Calculated properties

Within DFT-HSE06, the silicon self-interstitial in sinoite (Si₂ON₂) is found to have a luminescence band width at 300 K for capture of a hole by the defect with charge 0 of 0.81 eV. Within DFT-r2SCAN, Ca₂Rh₄GaSn₃ intermetallic [P4̄m2] is found to have a worst-axis resistivity scaling figure of merit ρ0 × λ of 25.9 ×10⁻¹⁶ Ω m². La₂O₂Te(101) covered by Ag(100), lattice match 3 was studied in r²SCAN+rVV10 (remark: this method failed a lab check: work of separation), where its work of separation equals 0.668 J/m^2. BaAlBr6 [Fm-3m] was studied in DFT (LDA), where its volume per atom equals 42.3 A^3/atom. Within DFT-r2SCAN, Ca₂Pd₄GaSn₃ intermetallic [P4̄m2] is found to have an interband contribution to ε2 at 3 eV of 4.3 and an interband contribution to ε2 at 5 eV of 6.3. the lithium yttrium plutonium telluride Li₂YPuTe₄ [P2/m] was studied in r²SCAN+rVV10 shifted to the HSE06 gap, where its long-wavelength limit of the optical refractive index n∞ equals 2.76, its ε∞ equals 7.61, its RI at 589 nm equals 3.07, its optical birefringence (λ → ∞) equals 0.173, its Δn at 589 nm equals 0.367 and its direct optical absorption onset E_onset at 1 μm⁻¹ equals 1.63 eV. the cesium vanadium chloride CsVCl₁₄ [C2] was studied in r²SCAN+rVV10 shifted to the HSE06 gap, where its calculated absorption onset relative to the band gap equals 0.01 eV, its direct optical absorption onset E_onset at 10 μm⁻¹ equals 1.22 eV and its ideal solar cell efficiency for a 0.5 μm thick absorber with direct absorption only equals 26.6 %. LiHAt [C2/m] was studied in r²SCAN+rVV10, where its hole mass along the a-axis equals 1.9 m_e, its m*h,b equals 2.1 m_e and its hole mass parallel to the c-axis equals 15 m_e. Within DFT-HSE06, the neutral platinum self-interstitial in La₃RhPt₂Sn₃ intermetallic [P31m] (calculated in a cell of 27 atoms) is found to have a density of states N(E) averaged over approximately EF ± 0.4 eV of 0.311 states/eV per atom. Within r²SCAN+U, the rubidium chromium uranium oxide RbCrUO₆ [P2₁/c] is found to have a second-order elastic constant C44 of 38.4 GPa, a second-order elastic constant C55 of 16.8 GPa, a second-order elastic constant C66 of 15.5 GPa, a second-order elastic constant C15 of -1.6 GPa, a second-order elastic constant C25 of -9.7 GPa and a second-order elastic constant C35 of -19.6 GPa. Conduction-band electrons in ThGeTe [I4/mmm] was studied in HSE06 with spin–orbit coupling, where its Seebeck coefficient at 300 K and a carrier concentration of 1e+21 cm⁻³ equals -38 uV/K. Zn₂Cd₂SeTe₃ [Amm2] was studied in DFT-HSE06, where its E_onset (α = 10 μm⁻¹) equals 2.953 eV, its reflectance (589 nm) equals 22.88 %, its RI at 589 nm equals 2.825, its Im(ñ) at 589 nm equals 0.148, its RI at 193 nm equals 1.832 and its Im(ñ) at 193 nm equals 2.057. the lithium cadmium protactinium sulfide LiCdPaS₄ [Imma] was studied in r²SCAN shifted to the HSE06 gap, where its calculated absorption onset relative to the band gap equals 0.30 eV, its direct optical absorption onset E_onset at 10 μm⁻¹ equals 2.87 eV, its direct-transition absorption coefficient α(589 nm) equals 0.00 per μm and its ideal solar cell efficiency for a 0.5 μm thick absorber with direct absorption only equals 7.9 %. InSiS₃ [P3̄1m] was studied in HISS, where its calculated Eg (HISS) equals 2.55 eV and its calculated HISS minimum direct gap minus fundamental gap equals 0.77 eV. A chlorine interstitial defect in Cu₂HgSiTe₃S [Cm] was studied in r²SCAN+rVV10, against HSE06's band edges, where its donor level below the CBM equals 0.27 eV, its acceptor ionization energy equals 0.52 eV and its energy separation between the deepest defect level and the nearest band edge equals 0.27 eV. Within DFT-PBEsol, FrScO2 [I-42d] is found to have an elastic constant C13 of 41.76 GPa, an elastic constant C33 of 56.91 GPa, an elastic constant C44 of 10.64 GPa, a Hill-averaged Poisson ratio of 0.370, a polycrystalline longitudinal elastic wave velocity vl of 3.435 km/s and an isotropic aggregate VS of 1.558 km/s.